[SevenNet-l3i5+D3(BJ) (machine-learned potential)] Li2TaNbO6 [R-3, No. 148]: conventional cell volume (hexagonal axes) = 323.4 Å³, number of formula units Z = 3
[PBEsol] YIn3 [I4/mmm, No. 139]: conventional cell volume = 193.9 Å³, number of atoms in the cell = 8
[PBEsol] cubic PbHfO3 [Pm-3m]: conventional cell volume (Z = 1) = 69.28 Å³
[PET-OMAD-S+D3(BJ) (machine-learned potential)] Al6P2As3Sb [P-4m2, No. 115]: conventional cell volume (12 atoms) = 267.7 Å³, volume per atom = 22.31 Å³
[PET-OMAD-S (machine-learned potential)] LiSnP [P6_3mc, No. 186] (remark: doubtful: it relaxed to a cell whose proportions differ from the given one's by over 8%): conventional cell volume (6 atoms) = 113.6 Å³
[mBEEF] Fe2P-type BaI2: conventional cell volume = 400.5 Å³, number of atoms in the cell = 9, volume per atom = 44.50 Å³
[SevenNet-0 (machine-learned potential)] NbWRu2Co2 [Imm2, No. 44]: conventional cell volume (Z = 2) = 165.1 Å³
[r2SCAN] rock-salt BaO [Fm-3m, No. 225]: conventional cell volume = 173.0 Å³, number of atoms in the cell = 8, volume per atom = 21.63 Å³
[GFN1-xTB (tight binding)] AlB3N3P [Pmm2]: conventional cell volume = 93.85 Å³, number of atoms in the cell = 8, volume per atom = 11.73 Å³
[LDA] strontiofluorite (SrF2): conventional cell volume (12 atoms) = 181.7 Å³
[r2SCAN] L11 PtAg [R-3m, No. 166]: conventional cell volume (hexagonal axes) = 96.29 Å³, number of atoms in the cell = 6, volume per atom = 16.05 Å³
[PBEsol] CoNiSi2 [Pmc2_1, No. 26]: conventional cell volume = 92.73 Å³, number of formula units Z = 2, volume per atom = 11.59 Å³